First-principles data

Sc/CdS(0001) contact / r²SCAN / areal energy density of the interface: -3.39 J/m²
YSi/O-terminated diamond(111) contact / r²SCAN / areal energy density of the interface: -5.82 J/m²